* C$_{3}$H$_{10}$CaCl$_{2}$N$_{2}$O$_{4}$ (#2), electron transport: r2SCAN+SOC (remark: The electrons are so heavy that they may hop rather than move in bands, which the calculation assumes) thermoelectric power at room temperature and a carrier density of 1e+18 cm⁻³ -699 uV/K, thermoelectric power at room temperature and a carrier density of 1e+19 cm⁻³ -500 uV/K, thermoelectric power at room temperature and a carrier density of 1e+20 cm⁻³ -303 uV/K, thermoelectric power at room temperature and a carrier density of 1e+21 cm⁻³ -108 uV/K
* monoclinic LiVO$_{3}$ (#15), p-type conduction: HSE06+SOC (remark: The holes are so heavy that they may hop rather than move in bands, which the calculation assumes) thermoelectric power at room temperature and a carrier density of 1e+18 cm⁻³ 768 uV/K, thermoelectric power at room temperature and a carrier density of 1e+19 cm⁻³ 570 uV/K, thermoelectric power at room temperature and a carrier density of 1e+20 cm⁻³ 372 uV/K, thermoelectric power at room temperature and a carrier density of 1e+21 cm⁻³ 181 uV/K